First-principles data

Formula; Symmetry; Theory; Result
tetragonal Nb2VW intermetallic; P4/mmm, No. 123; GGA-PBEsol; "volume of the unit cell 63.73 Å³; number of formula units Z 1"
hexagonal Ca3Mg3PdAl2 intermetallic; P-62m, No. 189; DFT-LDA; "volume of the unit cell 208.0 Å³; number of atoms in the cell 9; volume per atom 23.11 Å³"